First-principles data

Task: estimate the r2SCAN shifted to the HSE06 gap + SOC result for NaGe3SbTe5 (space group R3m).
Answer: refractive index at long wavelengths 5.39, electronic permittivity 29.0, refractive index at 589 nm 5.59, birefringence at long wavelengths 0.736, birefringence at 589 nm 2.392 and onset of direct absorption at 1 per μm 0.96 eV

Q: What does r2SCAN+rVV10 give for rhombohedral Pa3 Rb5 Te8 (space group #166)?
A: The nearest neighbours (Pa–Te) is 3.13 Å and the nearest neighbours (Rb–Te) is 3.41 Å.

Task: estimate the HSE06 hybrid DFT result for orthorhombic B2 Hf1 Nb1 (space group #38) (constrained to the NbWB2 lattice).
Answer: density of states within about 0.2 eV of the Fermi level 0.277 states/eV per atom and mean Fermi velocity 6.370 10⁵ m/s

Q: What does HSE06 + SOC give for n-type conduction in hexagonal Ca1 Cd1 Ge1 (space group #189)?
A: The Seebeck coefficient at 300 K (doping 1e+18 per cm³) is -8 μV/K, the Seebeck coefficient at 300 K (doping 1e+19 per cm³) is -10 μV/K, the Seebeck coefficient at 300 K (doping 1e+20 per cm³) is -58 μV/K and the Seebeck coefficient at 300 K (doping 1e+21 per cm³) is -47 μV/K.

Task: estimate the DFT (PBEsol) result for monoclinic Fe3 Mn1 Ni5 Pt4 (space group #8).
Answer: theoretical band gap 0.0 eV

Task: estimate the PET-OMat-S (machine-learned potential) result for tetragonal In1 Nb5 (space group #123) (biaxially strained by +1.2% in the (001) plane).
Answer: lowest optical phonon at the zone centre (negative if imaginary) 65.86 cm⁻¹

Task: estimate the r2SCAN meta-GGA result for Rb2Zn2O3 (space group C2/m).
Answer: quadrupole coupling size (Zn) 18.8 MHz and highest NQR line (Zn) 5.46 MHz

Q: What does rVV10 give for trigonal S1 Se3 Zr2 (space group #164)?
A: The hole mass (harmonic mean over directions) is 0.464 m_e, the shear modulus (Hill average) is 22.71 GPa, the Young's modulus (Hill average) is 56.25 GPa, the elastic constant C11 is 111.7 GPa and the elastic constant C12 is 24.45 GPa.

Q: What does r2SCAN + SOC give for orthorhombic Ca3 Cl1 H5 (space group #63)?
A: The valence spin splitting is 0.00 meV, the valence spin splitting coefficient α is 0.00 eV Å, the conduction spin splitting is 0.00 meV and the conduction spin splitting coefficient α is 0.00 eV Å.

Task: estimate the HSE06+BSE result for rhombohedral Li3 S1 Se3 Ta1 (space group #160).
Answer: binding energy of the lowest direct exciton 1.651 eV and energy of the lowest bright exciton 2.621 eV

Q: What does r2SCAN+rVV10 give for non-crystalline 58.5ZrO2–15.2Ta2O5–19.5SiO2–6.7Y2O3 (mol%) (remark: a learned potential made the glass)?
A: The electronic dielectric constant is 4.14 and the static dielectric constant is 19.2.

Q: What does r2SCAN+rVV10 give for Fm-3m Pt(100) on Pm-3m YZn(100), fit 2?
A: The work of separation is 5.06 J/m², the shortest distance across is 2.54 Å and the contact potential is 2.63 eV.

Task: estimate the r2SCAN meta-GGA result for tetragonal Cu4 Ti1 Zn5 (space group #123) (remark: metallic, and in good metals electrons carry most of the heat).
Answer: bulk over shear modulus 2.50, longitudinal sound speed 4.99 km/s, transverse sound speed 2.55 km/s, mean sound speed 2.85 km/s, Debye temperature 361 K and minimum lattice thermal conductivity 1.0 W/(m K)

Q: What does r2SCAN+rVV10 give for K2B2Se7 (space group C2/c)?
A: The rms displacement along one axis at 0 K (K) is 0.069 Å, the rms displacement along one axis at 0 K (B) is 0.061 Å and the rms displacement along one axis at 0 K (Se) is 0.048 Å.

Task: estimate the r2SCAN+rVV10 with HSE06 band edges result for a Vac_Al center in tetragonal Ag1 Al1 Cd2 Te4 (space group #121).
Answer: unpaired electrons (charge +2) 1, unpaired electrons (charge +1) 0.00, unpaired electrons (charge 0) 1, unpaired electrons (charge -1) 2, unpaired electrons (charge -2) 1 and unpaired electrons (charge -3) 0.00

Task: estimate the r2SCAN meta-GGA result for MnFeAs (space group P-62m).
Answer: formation energy -0.2 eV per atom